Formula  Symmetry  Theory  Result
Ba3CuPtO6  C2/c  r²SCAN  isochoric heat capacity (50 K) 56 J/(mol K); isochoric heat capacity (100 K) 120 J/(mol K); isochoric heat capacity (200 K) 195 J/(mol K); isochoric heat capacity (298 K) 230 J/(mol K); isochoric heat capacity (600 K) 262 J/(mol K); isochoric heat capacity (1000 K) 270 J/(mol K)
ZnBeSe2  Pmn21, no. 31  r²SCAN  isochoric heat capacity (50 K) 23.2 J/(mol K); isochoric heat capacity (100 K) 50.8 J/(mol K); isochoric heat capacity (200 K) 77.2 J/(mol K); isochoric heat capacity (298 K) 87.6 J/(mol K); isochoric heat capacity (600 K) 96.4 J/(mol K); isochoric heat capacity (1000 K) 98.4 J/(mol K)
Ni9AlB8  Cmcm  r²SCAN  energy above hull 21 meV/atom; cohesive energy 5.55 eV/atom; states at Fermi level 0.46 per eV per atom; unenhanced Sommerfeld coefficient 19.6 mJ/(mol K²); density 7.02 g/cm³
Hf3Ga  Cmcm, no. 63  r²SCAN  energy above hull 55 meV/atom; cohesive energy 5.78 eV/atom; states at Fermi level 0.96 per eV per atom; unenhanced Sommerfeld coefficient 9.04 mJ/(mol K²); density 12.26 g/cm³; formation energy with spin-orbit coupling -0.296 eV/atom
MoNi3Pt3  P63/m, no. 176  r²SCAN  energy above hull 118 meV/atom; cohesive energy 5.33 eV/atom; states at Fermi level 0.72 per eV per atom; unenhanced Sommerfeld coefficient 11.90 mJ/(mol K²); density 15.29 g/cm³; formation energy with spin-orbit coupling -0.096 eV/atom
chalcopyrite MgSiN2  -  r²SCAN, harmonic  ratio of the lowest phonon gap's upper edge to its lower (1 if there is no gap) by r2SCAN 1.02; zero-point energy by r2SCAN 98.6 meV per atom; vibrational entropy at 298 K by r2SCAN 43.2 J/(mol K)
La3YO6  R-3, no. 148  r²SCAN, harmonic, at constant volume  harmonic heat capacity at 298 K by r2SCAN 213 J/(mol K)
Cs3GaF7  P4/mbm, no. 127  r²SCAN  energy above hull 58 meV/atom; cohesive energy 3.73 eV/atom; states at Fermi level 0.88 per eV per atom; unenhanced Sommerfeld coefficient 22.8 mJ/(mol K²); density 4.59 g/cm³